CoNiSb [F-43m]
functional: r2SCAN meta-GGA
unit cell volume: 192.6 Å³
number of atoms in the cell: 12
volume per atom: 16.05 Å³

zinc-blende aluminum phosphide [F-43m]
functional: DFT-LDA
unit cell volume (8 atoms): 161.2 Å³

Zn₅Ni₄Ti [P4/mmm]
functional: r2SCAN meta-GGA
volume of the conventional unit cell (Z = 1): 123.1 Å³
volume per atom: 12.31 Å³

Ti₅CoSe₁₀ [P-1]
functional: r2SCAN meta-GGA
volume of the conventional unit cell: 333.3 Å³
number of atoms in the cell: 16
volume per atom: 20.83 Å³

Cs3AlCH2Te2 [Pbca]
functional: r2SCAN meta-GGA
unit cell volume (Z = 8): 2338 Å³
volume per atom: 32.47 Å³

Ni₆TiSc₅ [Immm]
functional: r2SCAN meta-GGA
unit cell volume (24 atoms): 365.8 Å³
volume per atom: 15.24 Å³

MgLu₂SrO₅ [Cmcm]
functional: r2SCAN meta-GGA
cell volume V (Z = 4): 473.0 Å³

SrLaIr [P3m1]
functional: SOGGA
cell volume V: 101.9 Å³
number of atoms in the cell: 3

Fe₆MgCaO₁₀ [Amm2]
functional: PET-OMat-S (machine-learned potential)
unit cell volume (36 atoms): 386.4 Å³
volume per atom: 10.73 Å³

ZrTiLa₄O₁₀ [Amm2]
functional: DFT (PBEsol)
unit-cell volume (32 atoms): 537.0 Å³

alpha′-gallium(III) sulfide [Cc]
functional: PET-MAD-S 1.6+D3(BJ) (machine-learned potential)
cell volume V (20 atoms): 427.3 Å³

YNbO4 [P-4m2]
functional: r2SCAN meta-GGA
unit cell volume (Z = 1): 68.78 Å³

Hf3Zr2RuSn3 [P63/mcm]
functional: r2SCAN meta-GGA
cell volume V (Z = 2): 381.8 Å³

NaCl-type gallium telluride
functional: PET-MAD-S 1.6 (machine-learned potential)
unit cell volume: 201.4 Å³
number of atoms in the cell: 8

Pd₂RbF₅ [Imma]
functional: r2SCAN+rVV10
volume of the unit cell: 504.3 Å³
number of atoms in the cell: 32
volume per atom: 15.76 Å³

ZnMgAs₂ [Pca2₁]
functional: r2SCAN+rVV10
unit cell volume (16 atoms): 327.0 Å³

MgLaLiP₂ [Pmmm]
functional: SevenNet-0 (machine-learned potential)
remark: doubtful: it relaxed to a cell whose proportions differ from the given one's by over 8%
cell volume: 99.67 Å³
number of formula units Z: 1

Ga₂Cr₂Y [I4/mmm]
functional: DFT (PBEsol)
volume of the unit cell (10 atoms): 168.9 Å³
volume per atom: 16.89 Å³

Ni3BeSi4 [R-3m]
functional: r2SCAN meta-GGA
volume of the conventional unit cell (hexagonal axes): 283.9 Å³
number of formula units Z: 3

Cu2HgGeSe2Te2 [Fmm2]
functional: PET-MAD-S 1.6 (machine-learned potential)
volume of the conventional unit cell: 831.5 Å³
number of formula units Z: 4

Mg₂PCl [R3m]
functional: PBEsol+D3(BJ)
unit cell volume (hexagonal axes, 12 atoms): 283.3 Å³
volume per atom: 23.61 Å³

In₃Ni₂Mg₈ [Cmmm]
functional: r2SCAN meta-GGA
cell volume V (26 atoms): 549.1 Å³

Sn₂Ca₆NF [Fm-3m]
functional: r2SCAN meta-GGA
volume of the conventional unit cell (40 atoms): 935.6 Å³
volume per atom: 23.39 Å³

Co₂Sb₂O₅ [P-1]
functional: r2SCAN+U+rVV10
volume of the unit cell: 1104 Å³
number of atoms in the cell: 72
volume per atom: 15.34 Å³

CdZnCa₂As₂ [P2/m]
functional: HSE06 hybrid DFT
cell volume V: 295.3 Å³
number of atoms in the cell: 12

CoBa₂O₂Cl₂ [I4/mmm]
functional: r2SCAN+rVV10
volume of the unit cell (Z = 2): 275.4 Å³

CdK₂SiS₃Te [Cm]
functional: DFT (PBEsol)
volume of the unit cell (16 atoms): 447.2 Å³

CoYC [P4₂/mmc]
functional: r2SCAN+rVV10
conventional cell volume: 90.90 Å³
number of atoms in the cell: 6
volume per atom: 15.15 Å³

Zr2Ru3IrSi2Ge [Amm2]
functional: r2SCAN meta-GGA
unit cell volume: 274.4 Å³
number of formula units Z: 2

ZnAgF₃ [Pnma]
functional: DFT (PBEsol)
conventional cell volume: 247.8 Å³
number of formula units Z: 4
volume per atom: 12.39 Å³

Cu₇Pt₅ [Cmmm]
functional: HSE12s
volume of the unit cell: 324.9 Å³
number of atoms in the cell: 24

MgPbSe2 [P-3m1]
functional: CAM-B3LYP
volume of the unit cell (Z = 1): 101.3 Å³
volume per atom: 25.33 Å³